Crystal; Space group; Method; Result
ordered BaHf0.5Ti0.5O3; Fm-3m; SevenNet-l3i5 (machine-learned potential); "cell volume V 558.2 Å³; number of atoms in the cell 40"
hexagonal diamond Sn; -; r2SCAN; "cell volume V 141.6 Å³; number of atoms in the cell 4"
Mo5Nb3; P4/mmm; r2SCAN+D3(BJ)-ATM; "cell volume V (8 atoms) 130.4 Å³; volume per atom 16.30 Å³"
hexagonal GaN; -; r2SCAN; "cell volume V 45.68 Å³; number of formula units Z 2"
Be2AlF7; I4/mmm; r2SCAN; cell volume V (40 atoms) 623.6 Å³
LiBiO3; R-3c; MACE-MPA-0 (machine-learned potential); "cell volume V (hexagonal axes) 374.8 Å³; number of atoms in the cell 30"
La2CdSi2; C2/m; PET-OMAD-S (machine-learned potential); "cell volume V 478.4 Å³; number of formula units Z 4"
AlBP2; P3m1; PET-MAD-S 1.6 (machine-learned potential); "cell volume V 63.75 Å³; number of formula units Z 1"
LiAgFeF4; Pc; PBE+U; "cell volume V (Z = 2) 179.8 Å³; volume per atom 12.84 Å³"
BaAgO2; P4/mmm; LDA; cell volume V (4 atoms) 62.87 Å³
CaGaH5; P2_1; BLYP+D3(BJ); "cell volume V 140.9 Å³; number of atoms in the cell 14"
Sr23CePoTe7O48; P-1; r2SCANh; "cell volume V 1194 Å³; number of formula units Z 1; volume per atom 14.93 Å³"